Simulation summary

When CaY2In2 (space group P4/mbm) is calculated with r2SCAN, the Ca magnetic moment is 0.11 Bohr magnetons and the Y magnetic moment is 0.15 Bohr magnetons.
When FeNiPt4Ga2 (space group P4/mmm) is calculated with r2SCAN, the Fe magnetic moment is 3.30 Bohr magnetons, the Ni magnetic moment is -0.80 Bohr magnetons and the Pt magnetic moment is 0.05 Bohr magnetons.
We ran r²SCAN+U on Ba4LuMn3O12 (space group R-3m) and found that its Lu magnetic moment is -0.05 Bohr magnetons.
We ran r²SCAN+U+rVV10 on MnOCl3 (space group P4_2/mnm) and found that its Mn magnetic moment is 2.59 Bohr magnetons and its O magnetic moment is -0.47 Bohr magnetons.